At the PET-OMat-S+D3(BJ) (machine-learned potential) level, a two-dimensional crystal of 3R-WS₂ (2 layers thick) shows an energy of cleavage of 0.54 J m-2.
At the r2SCAN+rVV10 level, CdHgSiTe₄ (space group P4̄2₁m) shows a heat of formation of -0.22 eV/atom.
At the HSE06 hybrid DFT level, UCo₂O₆ (space group P3̄1m) shows a calculated band gap Eg of 2.61 eV.
At the DFT (PBEsol) level, Ag₂Pt₂ZrCa₄ (space group I4/mmm) shows a magnetization M of 0.00 Bohr magnetons per atom.
At the r2SCAN+rVV10 level, CuLuCsSe₃ (space group Cmcm) shows a crystallographic density Dx of 6.11 g cm⁻³, a signed distance to the hull of all other phases (positive above) of 25 meV/atom, an E_coh of 4.30 eV/atom and a density of states at the Fermi level of 0.68 per eV per atom.
At the r2SCAN meta-GGA level, Ba2YTaO6 (space group Fm-3m) shows a cell volume per atom of 15.1 Å³ per atom.
According to r2SCAN meta-GGA, K₂P₄O₁₁ (space group P1) has a cell volume per atom of 15.8 Å³ per atom.
According to r2SCAN meta-GGA, CuLi₅S₃ (space group P3m1) has a crystallographic density Dx of 2.41 g cm⁻³, a signed distance to the hull of all other phases (positive above) of 13 meV/atom and an E_coh of 3.57 eV/atom.
According to EAM (force field), NiCo₈Mo (space group P3m1) has a lowest zone-center optical phonon frequency (negative if imaginary) of 33.95 1/cm.
At the r2SCAN meta-GGA level, Ni₂MgScH₆ (space group Amm2) shows a heat of formation of -0.34 eV/atom.
According to r2SCAN meta-GGA, beta-V₂O₅P (space group I4₁/amd) has a crystallographic density Dx of 3.94 g cm⁻³, a signed distance to the hull of all other phases (positive above) of -12 meV/atom, an E_coh of 5.91 eV/atom and a density of states at the Fermi level of 0.13 per eV per atom.
At the DFT-LDA level, IrYC (space group P4/mmm) shows a heat of formation of -0.48 eV/atom.
At the PET-OMat-S+D3(BJ) (machine-learned potential) level, a two-dimensional crystal of PtS₂ (bilayer, one layer rotated by 180°, S over deeper-lying S) shows an interlayer binding energy of the bilayer of 0.467 J m-2.
According to r2SCAN+D4, Cu2Sb2Si2O11 (space group C2/m) has a crystallographic density Dx of 3.94 g cm⁻³ and a signed distance to the hull of all other phases (positive above) of 123 meV/atom.
At the PW91 level, rocksalt ZnSe shows a heat of formation of -0.42 eV/atom. In the lab, ZnSe (zincblende, F-43m) shows a formation enthalpy of -163.2 kJ/mol, or -0.8457 eV/atom (300 K).
According to r2SCAN+rVV10, an upper bound, CaHAsO₄·2H₂O (space group Cc) has a polarisation reversal barrier of 77.1 meV/atom.